| Crystal | Space group | Case | Method | Remark | Result |
|---|---|---|---|---|---|
| C15 Pt$_{2}$La | - | (111) surface, terminated by Pt over La | r2SCAN | - | work function 3.8 eV |
| CuYSe$_{2}$ | C2/m, No. 12 | Cu-on-Y antisite | DD-RSH-CAM | further charges may be stable | transition level above valence band (-1/-2) 0.82 eV; transition level below conduction band (-1/-2) 1.42 eV |
| Ni$_{5}$Li$_{7}$O$_{12}$ | C2, No. 5 | - | r2SCAN+U | - | electron mass (at 3° from c) 9.4 m_e; electron mass (along b) 13 m_e; electron mass (at 3° from the normal to the bc plane) 18 m_e |
| In2HfN2 | R-3m | - | HSE06+D3(BJ) | - | lowest optical phonon at the zone centre (negative if imaginary) 25.60 cm⁻¹ |
| Gd$_{2}$KH$_{2}$Se$_{2}$ | P6$_{3}$/mmc, No. 194 | - | r2SCAN | - | energy of formation -1.4 eV/atom |
| GaAuCuSc | F-43m, No. 216 | - | r2SCAN | - | bulk modulus 121 GPa |
| Sn$_{2}$Ca$_{2}$AsP | P4mm, No. 99 | - | HSE06 | - | theoretical band gap with spin-orbit coupling 0.00 eV |
| SnMnCa | P4/nmm, No. 129 | - | r2SCAN | - | mean Bader basin volume (Ca) 15.7 Å³; mean Bader basin volume (Mn) 17.6 Å³; mean Bader basin volume (Sn) 42.2 Å³ |
| CoZr$_{2}$ | I4/mcm, No. 140 | - | r2SCAN | - | shear modulus 29 GPa; Young's modulus 81 GPa |
| Mn$_{3}$CaO$_{4}$ | Pm-3m, No. 221 | - | r2SCAN+U | - | largest atomic moment 4.29 μB; magnetisation 0.00 T; lead of parallel spins over the best other order -49 meV per magnetic atom |
| SnCa$_{2}$Cs$_{3}$Cl$_{9}$ | P-3m1, No. 164 | - | r2SCAN+rVV10 | - | energy above hull 20 meV/atom; cohesive energy 3.82 eV/atom; density 3.17 g/cm³; formation energy with spin-orbit coupling -2.347 eV/atom |
| La2SnS5 | Pbam | - | r2SCAN | - | distance to the next valence band 0.11 eV |
| SnIn$_{2}$ZnSb$_{4}$ | I-42m, No. 121 | (110) surface, terminated by ZnSnSb$_{2}$ over Sb, from the bulk band edges | r2SCAN+rVV10 | - | surface electron affinity 4.6 eV |
| PdP$_{2}$S$_{6}$ | C2, No. 5 | - | r2SCAN+rVV10 shifted to the HSE06 gap | - | theoretical onset above band gap 0.23 eV; onset of direct absorption at 10 per μm 1.68 eV; direct absorption at 589 nm 50 per μm; efficiency of an ideal solar cell 0.5 μm thick by direct absorption 25.5 % |
| a-In$_{0.45}$Ga$_{0.28}$Ge$_{0.27}$O$_{1.635}$ | - | - | r2SCAN+rVV10 | a learned potential made the glass | mean Born charge (Ga) 2.97 e; mean Born charge (Ge) 3.52 e; mean Born charge (In) 3.28 e; mean Born charge (O) -1.98 e |
| ZnMg$_{2}$SeS$_{2}$ | Cmc2$_{1}$, No. 36 | - | r2SCAN | - | field gradient Vzz (Mg) 0.27 ×10²¹ V/m²; field gradient's asymmetry (Mg) 0.52; quadrupole coupling size (Mg) 1.32 MHz; highest NQR line (Mg) 0.377 MHz; field gradient Vzz (Zn) -0.88 ×10²¹ V/m²; field gradient's asymmetry (Zn) 0.95 |
| Ti3Au4Al | I4/mmm | - | r2SCAN | - | reflectance (450 nm) 43 %; reflectance (550 nm) 48 %; reflectance (633 nm) 53 %; reflectance (650 nm) 54 % |
| Ti3Pd4Cu2 | C2/c | - | r2SCAN | - | volume 14 Å³/atom |
| Cr$_{2}$S$_{3}$ (chromium(III) sulfide) | R-3c, No. 167 | - | PBEsol | - | net moment 1.2 μB/atom |
| CoLuPO | P4/nmm, No. 129 | (001)-plane biaxial strain: +1.5%, cell clamped out of plane | HSE06 | - | theoretical band gap 0.0 eV |
| C$_{20}$H$_{20}$Cu$_{5}$N$_{6}$O$_{14}$ | P-1, No. 2 | - | r2SCAN+rVV10 shifted to the HSE06 gap | - | refractive index at 589 nm (at 58° from b) 1.56; refractive index at 589 nm (at 29° from c) 1.88; refractive index at 589 nm (at 32° from a) 1.89 |
| Al$_{3}$Ba$_{8}$ | P-1, No. 2 | - | r2SCAN | - | states at the Fermi level per eV per atom of its element (Ba 5d) 0.37; states at the Fermi level per eV per atom of its element (Al 3p) 0.34 |
| NbAsS5 | P-1 | - | r2SCAN+rVV10 | - | density 3.59 g/cm³; energy above competing phases 58 meV/atom; cohesive energy 4.16 eV/atom |
| Ba$_{4}$GeSb$_{4}$ | P4$_{2}$/nmc, No. 137 | - | r2SCAN+rVV10 | - | electrons per atom (filled shells, Ba 5p) 6.0; band centre from the valence band top (filled shells, Ba 5p) -13.60 eV; electrons per atom (filled shells, Ge 4s) 1.4; band centre from the valence band top (filled shells, Ge 4s) -9.21 eV; electrons per atom (filled shells, Ge 4p) 2.8; electrons per atom (filled shells, Sb 5s) 1.7 |
| Fe$_{2}$CuCl$_{8}$ | C2/m, No. 12 | - | r2SCAN+U+rVV10 shifted to the HSE06 gap | - | refractive index at long wavelengths 1.90; electronic permittivity 3.60; refractive index at 589 nm 1.98; birefringence at long wavelengths 0.187; birefringence at 589 nm 0.244; onset of direct absorption at 1 per μm 2.77 eV |
| CdPbRb$_{2}$Br$_{6}$ | Fm-3m, No. 225 | - | r2SCAN+rVV10 | - | volume 36 Å³/atom |
| CdMg$_{3}$GeO$_{6}$ | R3m, No. 160 | - | LDA | - | density of states within about 0.4 eV of the Fermi level 0.276 states/eV per atom |
| wurtzite beryllium oxide | P6$_{3}$mc, No. 186 | F–vacancy defect pair ($\mathrm{F_{O}}$–$\mathrm{V_{O}}$) | HSE06 | shallow levels aren't counted | highest stable charge 3 e |
| HfCuCsTeSe$_{2}$ | P2$_{1}$/m, No. 11 | - | r2SCAN+rVV10 | - | field gradient Vzz (Cs) -9.13 ×10²¹ V/m²; field gradient's asymmetry (Cs) 0.22; quadrupole coupling size (Cs) 0.758 MHz; highest NQR line (Cs) 0.161 MHz; field gradient Vzz (Cu) 2.21 ×10²¹ V/m²; field gradient's asymmetry (Cu) 0.20 |
| Ca3YAl8 | R3m | - | r2SCAN | - | wavelength (dip in reflectance) 690 nm; reflectance (dip in reflectance) 52 % |
| Rh$_{3}$Si$_{4}$ | Pnma, No. 62 | - | PBEsol | - | highest phonon energy 58 meV |
| RuRb$_{2}$Br$_{2}$F$_{4}$ | P-1, No. 2 | - | r2SCAN | - | electron density of states mass 18 m_e; effective density of conduction states at 300 K 1.9e+21 per cm³; distance to the next conduction band of its spin 0.01 eV; hole mass 9.2 m_e; hole density of states mass 8.7 m_e; effective density of valence states at 300 K 6.4e+20 per cm³ |